Compound	Space group	Method	Remark	Formation energy [eV per atom]
RbSnTe$_{2}$	I4/mcm, tetragonal	r²SCAN	-	-0.7
GdRhGa	C2/m, monoclinic	PET-OMat-S (machine-learned potential)	-	-0.8
KBa$_{3}$Bi$_{4}$O$_{12}$	Pmm2, orthorhombic	r²SCAN	-	-1.8
Mg$_{2}$GaN	R-3m, rhombohedral	r2SCAN+SOC	-	-0.5
Ca$_{2}$CdO$_{3}$	C2/c, monoclinic	SevenNet-l3i5 (machine-learned potential)	-	-2.3
BeGePAs	I2$_{1}$2$_{1}$2$_{1}$, orthorhombic	LDA	doubtful: it includes the strain energy of another functional's geometry	-0.2
Li$_{3}$BiSe$_{4}$	I-42m, tetragonal	r²SCAN	-	-0.8
C$_{18}$H$_{13}$BrO$_{2}$S	P2$_{1}$, monoclinic	r2SCAN+rVV10	-	-0.1